DFT results

formula  symmetry  case  functional  result
NiZn$_{2}$Al  P2/m  -  DFT-r2SCAN  net spin moment 0.00 μ_B/atom
FrAgPaSe3  Cmcm  -  r2SCAN+rVV10  n(Ag 4d) per atom summed over filled states 9.7; mean energy of the filled silver 4d states measured from the valence band edge -4.80 eV; n(Pa 6d) per atom summed over filled states 2.5; n(Pa 5f) per atom summed over filled states 1.9; mean energy of the filled protactinium 5f states measured from the valence band edge -0.96 eV; n(Se 4p) per atom summed over filled states 4.6
USbS$_{4}$  P2/m  -  r2SCAN+rVV10 shifted to the HSE06 gap  refractive index for 589 nm light polarised parallel to the a-axis 2.73; refractive index n$_{b}$ at 589 nm 3.49; index of refraction for c-polarized light (589 nm) 3.75
CsLiI$_{2}$  Cmc2$_{1}$  -  r2SCAN+rVV10  formation enthalpy -1.58 eV atom⁻¹
NiAl$_{2}$  I4/mcm  -  DFT-r2SCAN  mean net atomic charge of Ni from Bader analysis -2.81 e; mean net atomic charge of Al from Bader analysis 1.40 e
AgGeO$_{3}$  Pmma  -  r2SCAN+rVV10  hole mass along the b-axis 2.2 m_0; a-axis hole effective mass 4.3 m_0; hole effective mass along the c axis 19 m_0
V3Mn2Fe  P4/mmm  -  r2SCAN with spin–orbit coupling  anisotropy constant K 0.095 MJ/m³; magnetic anisotropy energy (MAE) 0.0078 meV per magnetic atom; spin magnetization μ₀M 0.17 T
Mg$_{2}$Mo$_{4}$NiRh$_{5}$  I4/mmm  -1% biaxial strain parallel to (001)  PET-OMat-S (machine-learned potential)  strain energy E$_{s}$ 2.670 meV per atom; mean in-plane stress σ$_{∥}$ (positive = tensile) -2.929 GPa